{"compound": "Bi2PbO6", "space_group": "P-31m, trigonal", "method": "DFT-r2SCAN", "elastic constant C13 [GPa]": 56.21, "elastic constant C33 [GPa]": 81.43, "elastic constant C44 [GPa]": 37.38, "Poisson's ratio from the Hill-averaged bulk and shear moduli": 0.314, "polycrystalline longitudinal sound velocity [km/s]": 4.046, "transverse wave speed c_T in a polycrystalline solid [km/s]": 2.106}